Mg2AuZn (Fm-3m)
functional: r2SCAN
imaginary part of the interband dielectric function at 3 eV: 2.2
imaginary part of the interband dielectric function at 5 eV: 3.4